{"compound": "cubic K2SnCl6(110)/tetragonal BaTiO3(110) heterointerface", "method": "r2SCAN+rVV10 with HSE06 band edges", "VBO (film − the substrate) [eV]": -1.70, "CBO (film − the substrate) [eV]": -1.29}
{"compound": "hexagonal BaNiO3(11-20)/cubic RbCl(100) heterointerface", "method": "r2SCAN+rVV10 with HSE06 band edges", "VBO (film − the substrate) [eV]": 0.486, "CBO (film − the substrate) [eV]": -2.61}
{"compound": "tetragonal TlInSe2(100)/orthorhombic La4O4Se3(100) heterointerface", "method": "r2SCAN+rVV10 with HSE06 band edges", "VBO (film − the substrate) [eV]": -0.05}
{"compound": "orthorhombic InPO4(011)/4H SiC(11-20) heterointerface", "method": "r2SCAN+rVV10 with HSE06 band edges", "VBO (film − the substrate) [eV]": -1.81, "CBO (film − the substrate) [eV]": -0.425}